According to DFT (r2SCAN), tetragonal NiRhAs (P4/nmm) (remark: without LO-TO splitting) has a top optical phonon of 294 cm-1.
According to r²SCAN with HSE06's shift, amorphous In49Mg28Sn17Al6 oxide (remark: a learned potential made the glass) has a computed Tauc gap of 2.603 eV and a refractive index at 633 nm of 1.983.
At the r²SCAN+rVV10 level, orthorhombic Ba5Ge2Br2 (Cmce) shows a mean electron mass of 0.25 m_e.
According to DFT (PBEsol), Hf-site Sb in rhombohedral CaLa2HfO6 (R3) (1 in every 4 substituted) has a substitution energy of 7.20 eV.
According to r²SCAN+rVV10, a-Ta–Zr–Ge–O (12.5 at.% Ta, 12.5 at.% Zr, 6.2 at.% Ge and 68.8 at.% O) (remark: a learned potential made the glass) has a density of 6.28 g/cm³.
At the r²SCAN+rVV10 level, C9H17B9FeO2 (P-1) shows a distance to the next valence band of 0.00 eV.
At the r²SCAN+SOC level, positive charge carriers (holes) in tetragonal Cu2AuSbS4 (I-42m) (remark: The undoped crystal's own electrons and holes change the coefficient by 10 μV/K or more up to 10²⁰ per cm³ at 300 K, up to 10²⁰ at 600 K and up to 10²¹ at 900 K, and the second set's often at heavier doping and lower temperature too. Those values hang on the overlap, and on giving electrons and holes the same relaxation time. r2SCAN can close a real gap. HSE06 gives these bands a gap of 0.34 eV) shows a highest power factor over relaxation time (300 K) of 13 ×10¹⁰ W/(m K² s), a highest power factor over relaxation time (600 K) of 40 ×10¹⁰ W/(m K² s) and a highest power factor over relaxation time (900 K) of 56 ×10¹⁰ W/(m K² s).
According to r²SCAN+rVV10, monoclinic IrV3Te8 (C2/m) has an energy of formation of -0.41 eV/atom.